DFT results

Sr3ScCrO6 (space group R-3c) by r²SCAN+U → energy above hull 0.0 meV/atom, density 5.11 g/cm³
Sr3AlSb3 (space group Cmce) by r²SCAN+rVV10 → bulk modulus 39 GPa [measured: bulk modulus = 34.2 GPa (speed of sound)]
Ba2CoAuN (space group P4/mmm), under 3 GPa pressure by SOGGA → volume 21.3 Å³/atom
Li2FeCr(PO4)2 (space group P21/m) by r²SCAN+U → electron density of states mass 13 m_e, effective density of conduction states at 300 K 1.2e+21 per cm³, distance to the next conduction band of its spin 0.48 eV, hole mass 20 m_e, hole density of states mass 13 m_e, effective density of valence states at 300 K 1.2e+21 per cm³
Pb3Cr2(PO4)4 (space group P21/c) by hybrid DFT (HSE06) → computed band gap 4.72 eV
Heusler Pd2HfAl by rev-vdW-DF2 → volume 16.3 Å³/atom
SrSi(AsO4)2 (space group C2/m), (11-2) surface, ending in O over O, from the bulk band edges by DFT (r2SCAN) → surface ionization energy 8.20 eV
monoclinic TaAs2(10-1) grown on monoclinic Lu2SiO5(20-1) by r²SCAN+rVV10 → shortest distance across 2.27 Å, interface dipole 0.33 eV